Simulation summary

Hf2SnO6 [No. 136], partner: Ag(001) | a learned potential, on a structure that it relaxed and DFT didn't | interfacial work of adhesion to (001)-oriented silver, with both relaxation and energies from an ML potential rather than DFT 0.97 J m-2